At the SevenNet-l3i5 (machine-learned potential) level, Al5P2Sb3 [I-4m2] shows a conventional cell volume of 525.3 Å³ and a number of formula units Z of 2.